compound	symmetry	method	volume of the conventional unit cell (hexagonal axes) [Å³]	number of atoms in the cell
Sc2Ru3Ni	R-3m	MACE-MPA-0 (machine-learned potential)	286.2	18